Simulation summary

| Compound | Symmetry | Method | Result |
|---|---|---|---|
| TlP | P212121 | r2SCAN | volume of the conventional unit cell 450.4 Å³; number of formula units Z 8; volume per atom 28.15 Å³ |
| InSeBr | P63mc | HSE06+D3 | unit cell volume (6 atoms) 174.1 Å³; volume per atom 29.01 Å³ |
| KBiHfS4 | Cm | r2SCAN+rVV10 | unit cell volume 398.2 Å³; number of formula units Z 2; volume per atom 28.44 Å³ |
| HfTiSe4 | P-4m2 | PBE | unit-cell volume 136.6 Å³; number of formula units Z 1 |
| Zr4Rh4Sb3As | P-43m | r2SCAN | volume of the conventional unit cell (12 atoms) 243.7 Å³ |
| Pb4Cd2Se5S | C2/m | r2SCAN | cell volume (24 atoms) 645.8 Å³ |
| Tl2Ca8O9 | R-3m | r2SCAN | conventional cell volume (hexagonal axes) 872.1 Å³; number of formula units Z 3 |
| C3H5AuClN | P21/m | r2SCAN+D3(BJ) | unit cell volume 264.6 Å³; number of formula units Z 2 |